CaZn3O4 [Amm2] was studied in r2SCAN with spin–orbit coupling, where its undoped carriers of each sign (900 K) equals 3.3e+15 per cm³.
Within r2SCAN with spin–orbit coupling, AgInGeTe4 [I-4] (remark: The undoped crystal's own electrons and holes change the coefficient by 10 μV/K or more up to 10¹⁸ per cm³ at 900 K, and the second set's often at heavier doping and lower temperature too. Those values hang on the gap, and on giving electrons and holes the same relaxation time. r2SCAN usually makes a gap too narrow. HSE06 gives these bands a gap of 1.10 eV) is found to have a undoped carriers of each sign (600 K) of 3.8e+16 per cm³ and a undoped carriers of each sign (900 K) of 9.9e+17 per cm³.